Calculated properties

When Co3Zr (space group R-3m, rhombohedral) is calculated with r2SCAN+SOC, the magnetic anisotropy energy density is 1.24 MJ/m³, the anisotropy energy E_ani is 0.14 meV per magnetic atom, the μ₀H_K is 3.9 T, the hardness parameter κ is 1.55, the theoretical maximum energy product is 129 kJ/m³ and the spin magnetisation is 0.80 T.
When ZnIn2CrF6 (space group I4/mmm) is calculated with r2SCAN+SOC, the magnetic anisotropy energy density is 0.42 MJ/m³, the anisotropy energy E_ani is 0.38 meV per magnetic atom, the μ₀H_K is 3.3 T, the hardness parameter κ is 2.29, the theoretical maximum energy product is 20 kJ/m³ and the spin magnetisation is 0.32 T.
When TiMnO3 (space group Cmcm, orthorhombic) is calculated with r2SCAN+SOC, the magnetic anisotropy energy density is 0.11 MJ/m³ and the anisotropy energy E_ani is 0.050 meV per magnetic atom.
When Mg2Co2In (space group P4/mbm) is calculated with r2SCAN+SOC, the magnetic anisotropy energy density is 0.90 MJ/m³ and the anisotropy energy E_ani is 0.24 meV per magnetic atom.
We ran r2SCAN+SOC on Rh9FeTi2 (space group P4/mmm, tetragonal) and found that its magnetic anisotropy energy density is -0.34 MJ/m³, its anisotropy energy E_ani is -0.36 meV per magnetic atom and its spin magnetisation is 0.23 T.
When Mn4InSnC2 (space group P-6m2) is calculated with r2SCAN+SOC, the magnetic anisotropy energy density is 0.43 MJ/m³ and the anisotropy energy E_ani is 0.071 meV per magnetic atom.
When VFe2Pd8 (space group C2/m) is calculated with r2SCAN+SOC, the magnetic anisotropy energy density is 0.19 MJ/m³, the anisotropy energy E_ani is 0.063 meV per magnetic atom, the μ₀H_K is 1.1 T, the hardness parameter κ is 1.14, the theoretical maximum energy product is 36 kJ/m³ and the spin magnetisation is 0.43 T.
When In2CoMg (space group Cmcm, orthorhombic) is calculated with r2SCAN+SOC, the magnetic anisotropy energy density is 0.78 MJ/m³, the anisotropy energy E_ani is 0.37 meV per magnetic atom and the spin magnetisation is 0.15 T.
We ran r2SCAN+SOC on Mn2KFr2F7 (space group I4/mmm, tetragonal) and found that its magnetic anisotropy energy density is 0.034 MJ/m³ and its anisotropy energy E_ani is 0.023 meV per magnetic atom.
When Co2Ni3Pt2 (space group C2/m) is calculated with r2SCAN+SOC, the magnetic anisotropy energy density is 5.55 MJ/m³, the anisotropy energy E_ani is 0.59 meV per magnetic atom, the μ₀H_K is 15 T, the hardness parameter κ is 2.76, the theoretical maximum energy product is 182 kJ/m³ and the spin magnetisation is 0.96 T.
We ran r2SCAN+SOC on Cu2Pt9Rh (space group P4/mmm, tetragonal) and found that its magnetic anisotropy energy density is 1.54 MJ/m³ and its anisotropy energy E_ani is 1.7 meV per magnetic atom.
We ran r2SCAN+SOC on 1T-VSe2 (space group P-3m1) and found that its magnetic anisotropy energy density is -0.83 MJ/m³, its anisotropy energy E_ani is -0.32 meV per magnetic atom and its spin magnetisation is 0.20 T.